First-principles data

MgAg(100) on top of SrGa2Te4(010)
functional: r2SCAN+rVV10 with HSE06 band edges
remark: this method failed a lab check: a barrier's change between two metals on one substrate
electron barrier: -0.02 eV
hole barrier: 0.87 eV

P42/mnm Ti2N(110) on P21/c La2SiO5(010), fit 2
functional: r2SCAN+rVV10 with HSE06 band edges
remark: this method failed a lab check: a barrier's change between two metals on one substrate
electron barrier: 1.60 eV
hole barrier: 4.64 eV

monolayer WSe2 on Ru(11-20)
functional: r2SCAN+rVV10 with HSE06 band edges
remark: this method failed a lab check: a barrier's change between two contacts, against spectra
electron barrier: 0.873 eV
hole barrier: 0.877 eV

Fe(110) bonded to Nb2O5(100) (B-type pentoxide type)
functional: r2SCAN+rVV10 with HSE06 band edges
electron barrier: 0.694 eV

TaC/GaP(001)
functional: r2SCAN with HSE06 band edges
remark: this method failed a lab check: a barrier's change between two contacts on one III–V crystal; this method failed a lab check: a barrier's change between two nitrides or other such compounds on Si or Ge
electron barrier: 1.00 eV
hole barrier: 1.23 eV

Im-3m Na(110) on R-3m KErTe2(0001), fit 2
functional: r2SCAN+rVV10 with HSE06 band edges
remark: this method failed a lab check: a barrier's change between two metals on one substrate; 4f levels left out
electron barrier: 1.10 eV
hole barrier: 0.548 eV

ZrGa on InGaP2(001)
functional: r2SCAN with HSE06 band edges
remark: this method failed its lab check
electron barrier: 0.56 eV
hole barrier: 1.18 eV

I-4 Zr3Te(100) on Fm-3m NaCl(100), fit 2
functional: r2SCAN+rVV10 with HSE06 band edges
remark: this method failed a lab check: a barrier's change between two metals on one substrate
electron barrier: 1.24 eV
hole barrier: 5.45 eV

VB on 4H-SiC(000-1)
functional: r2SCAN with HSE06 band edges
remark: this method failed its lab check
electron barrier: 1.11 eV
hole barrier: 2.03 eV

NiSb on BeTe(110)
functional: r2SCAN with HSE06 band edges
remark: this method failed a lab check: a barrier's change between two contacts on one III–V crystal; this method failed a lab check: a barrier's change between two nitrides or other such compounds on Si or Ge
electron barrier: 1.76 eV
hole barrier: 0.653 eV

TaV2/Si(001)
functional: r2SCAN with HSE06 band edges
remark: this method failed its lab check
electron barrier: 0.45 eV
hole barrier: 0.67 eV

Co2Si(001) on top of rhombohedral InSe(0001)
functional: r2SCAN+rVV10 with HSE06 band edges
remark: this method failed a lab check: a barrier's change between two metals on one substrate
electron barrier: 0.58 eV
hole barrier: 0.55 eV